Within r2SCAN, Ti2Hf4C (#166) is found to have a total spin moment of 0.00 μB per formula unit.

WZnBaF7 (#14) was studied in r2SCAN+U, where its net moment equals 0.00 μB/formula unit.

ReMoS3Se (#156) was studied in vdW-DF-C09, where its net magnetic moment equals 0.3 μB per formula unit.

FeAsTe (P21/c) was studied in r2SCAN, where its magnetic moment per formula unit equals 0.00 μB.

CrNi (P4/mmm) was studied in r2SCAN, where its magnetic moment equals 0.19 μB/formula unit.

Within r2SCAN, Au5Pd5Ni2 (#12) is found to have a magnetic moment of 2.49 μB/formula unit.

Within r2SCAN+rVV10, TaCuRb2Se4 (#70) is found to have a total spin moment of 0.00 μB/formula unit.

Within r2SCAN, Ga6Rh4Sr (#187) is found to have a magnetic moment of 0.00 μB/formula unit.

orthorhombic strontium plumbate (#62) was studied in r2SCAN, where its total magnetic moment equals 0.00 μB/formula unit.

Within r2SCAN+rVV10, Sb2O9S2 (#5) is found to have a magnetic moment per formula unit of 0.00 μB.

Within r2SCAN+U, GaIn2CeI6 (#146) is found to have a total magnetic moment of 1.0 μB/formula unit.

Within r2SCAN+rVV10, AlCuBi2S5 (#36) is found to have a total spin moment of 0.00 μB/formula unit.